Simulation summary

CHGNet 0.3.0+D3(BJ) (machine-learned potential) run on PbMg2N2 [P-3m1, #164] finished: lowest optical phonon at the zone centre (negative if imaginary) = -67.04 cm⁻¹
PET-OMat-S (machine-learned potential) run on NiAs-type nickel antimonide, pressure: 15 GPa finished: lowest optical phonon at the zone centre (negative if imaginary) = 162.2 cm⁻¹
PET-OMat-S (machine-learned potential) run on MnCoS2 [R-3m, #166] finished: lowest optical phonon at the zone centre (negative if imaginary) = 31.86 cm⁻¹
r2SCAN run on SrSn2Si2 [P-3m1, #164] finished: lowest optical phonon at the zone centre (negative if imaginary) = 86.69 cm⁻¹, resistivity from phonons at 300 K (in the basal plane) = 20.02 μΩ cm, resistivity from phonons at 300 K (along c) = 114.7 μΩ cm, electron-phonon coupling constant λ = 0.365